First-principles data

Calculations on CdMnTe<sub>2</sub> [Cm, #8] with rSCAN yield a total magnetic moment of 0.00 μB per formula unit.

With r²SCAN+rVV10, we obtain for TlPbI3 [Cmcm] a total magnetic moment of 0.00 μB/formula unit.

Calculations on Cu<sub>2</sub>InGaTeS<sub>3</sub> [P1, #1] with DFT (r2SCAN) yield a total magnetic moment of 0.00 μB/formula unit.

Calculations on Nb3V2Te4 [Cm] with r²SCAN+rVV10 yield a net moment per formula unit of 0.00 μB.

With DFT (r2SCAN), we obtain for Zn<sub>4</sub>Te<sub>3</sub>Se [P-43m, #215] a magnetic moment per formula unit of 0.00 μB.

With DFT (r2SCAN), we obtain for A15 Ta3Ge [Pm-3n] a total spin moment of 0.00 μB per formula unit.

With hybrid DFT (HSE06), we obtain for Ca2MoO5 [P1] a magnetic moment per formula unit of 0.00 μB.

With DFT (r2SCAN), we obtain for LaMnCoGe2 [I-4m2] (remark: doubtful; other calculations of this phase find no net moment) a net moment of 2.39 μB/formula unit.

Calculations on Mn<sub>3</sub>SnC [Pm-3m, #221] with RPBE (remark: other calculations of this phase find no net moment) yield a magnetic moment per formula unit of 2.99 μB.

Calculations on TiFeRu<sub>2</sub> [Fm-3m, #225] with DFT (PBE) yield a total magnetic moment of 3.99 μB per formula unit.

With PBEsol+SOC, we obtain for NiSiO3 [R3c] (remark: another spin order may be lower) a magnetic moment of 2.00 μB/formula unit.

With DFT (PBE), we obtain for Ti3Co5 [Im-3m] a total spin moment per formula unit of 2.73 μB.

Calculations on Co<sub>7</sub>Pt [Fm-3m, #225] with DFT (r2SCAN) yield a net moment of 13.81 μB/formula unit.

Calculations on WTc3 [P63/mmc] with DFT (r2SCAN) yield a total magnetic moment of 0.00 μB per formula unit.

With r²SCAN+rVV10, we obtain for Cs2Ag2GeS4 [Fddd] a magnetic moment per formula unit of 0.00 μB.

With DFT (r2SCAN), we obtain for ε1-Cu3Ge [Pmmn] a total magnetic moment per formula unit of 0.00 μB.

With AM05, we obtain for CoCu [R-3m, #166] (remark: other calculations of this phase find no net moment) a magnetic moment of 1.55 μB per formula unit.

With DFT (r2SCAN), we obtain for BiIrSe [P2<sub>1</sub>3, #198] a total magnetic moment per formula unit of 0.00 Bohr magnetons.

With DFT (r2SCAN), we obtain for Ca<sub>2</sub>Ti<sub>3</sub>O<sub>8</sub> [Cmm2, #35] a net moment of 0.00 μB/formula unit.

With r²SCAN+rVV10, we obtain for high-pressure δ-vanadium(V) oxide a magnetic moment per formula unit of 0.00 μB.

Calculations on CrAu3 [Pm-3m] with rVV10+SOC yield a total magnetic moment per formula unit of 4.47 Bohr magnetons.

Calculations on PbCr2O6 [P-31m] with HSE12s (remark: another spin order may be lower) yield a magnetic moment of 2.28 μB/formula unit.

With r²SCAN+rVV10, we obtain for Y5AuSb2 [Pnma] a net moment per formula unit of 1.22 μB.

Calculations on triarsenic acid [P-1, #2] with HSE06+D3 yield a total spin moment per formula unit of 0.00 μB.